First-principles data

When Sr₂CdO₂Cl₂ (C2/m, No. 12) is calculated with DFT (r2SCAN), the electron DOS mass mde is 0.45 mₑ, the effective density of states at the conduction band edge at 300 K is 7.7e+18 per cm³, the energy difference between the first and second conduction bands is 2.07 eV, the effective mass of a hole (m*h) is 4.3 mₑ, the mdh* is 8.0 mₑ and the Nv at 300 K is 5.6e+20 per cm³.

We ran r2SCAN+rVV10 on zincalstibite (Zn₂AlSb(OH)₁₂) and found that its electron DOS mass mde is 0.49 mₑ, its effective density of states at the conduction band edge at 300 K is 8.7e+18 per cm³, its energy difference between the first and second conduction bands is 1.69 eV, its effective mass of a hole (m*h) is 2.5 mₑ, its mdh* is 5.7 mₑ and its Nv at 300 K is 3.4e+20 per cm³.

When HfSe₂Cl₁₂ (Fdd2, No. 43) is calculated with r2SCAN+rVV10, the electron DOS mass mde is 11 mₑ, the effective density of states at the conduction band edge at 300 K is 8.9e+20 per cm³, the energy difference between the first and second conduction bands is 0.00 eV, the effective mass of a hole (m*h) is 7.4 mₑ, the mdh* is 5.0 mₑ and the Nv at 300 K is 2.8e+20 per cm³.

When NaCr₃Se₃ (P6₃/m, No. 176) is calculated with DFT (r2SCAN), the electron DOS mass mde is 2.8 mₑ, the effective density of states at the conduction band edge at 300 K is 1.2e+20 per cm³, the ΔE to next CB (same spin) is 0.12 eV, the effective mass of a hole (m*h) is 5.5 mₑ, the mdh* is 9.1 mₑ and the Nv at 300 K is 6.8e+20 per cm³.

When CuFeF₆ (Fm3̄m, No. 225) is calculated with r2SCAN+U, the electron DOS mass mde is 2.3 mₑ, the effective density of states at the conduction band edge at 300 K is 8.5e+19 per cm³, the ΔE to next CB (same spin) is 1.05 eV, the exchange splitting between the conduction band minima of the two spin channels is 2.44 eV, the effective mass of a hole (m*h) is 0.81 mₑ and the mdh* is 5.0 mₑ.

When CaNi₂(PO₄)₂ (C2/c, No. 15) is calculated with r2SCAN+U, the electron DOS mass mde is 22 mₑ, the effective density of states at the conduction band edge at 300 K is 2.5e+21 per cm³, the ΔE to next CB (same spin) is 0.00 eV, the effective mass of a hole (m*h) is 9.0 mₑ, the mdh* is 6.2 mₑ and the Nv at 300 K is 3.9e+20 per cm³.

We ran r2SCAN+rVV10 on In₂Te₂Se (Cc, No. 9) and found that its electron DOS mass mde is 0.15 mₑ, its effective density of states at the conduction band edge at 300 K is 1.5e+18 per cm³, its energy difference between the first and second conduction bands is 0.13 eV, its effective mass of a hole (m*h) is 0.67 mₑ, its mdh* is 1.2 mₑ and its Nv at 300 K is 3.1e+19 per cm³.

We ran DFT (r2SCAN) on Na₆O(PO₄)Cl (F4̄3m, No. 216) and found that its electron DOS mass mde is 0.47 mₑ, its effective density of states at the conduction band edge at 300 K is 8.1e+18 per cm³, its energy difference between the first and second conduction bands is 2.94 eV and its energy offset between the first and second valence bands is 0.00 eV.